{"compound": "InAlLa6N2", "space_group": "Fm-3m", "method": "GGA-PBEsol", "longitudinal sound speed in the polycrystalline material [km s⁻¹]": 4.518, "vt (polycrystal) [km s⁻¹]": 2.647, "θD from the mean sound velocity [K]": 296.1}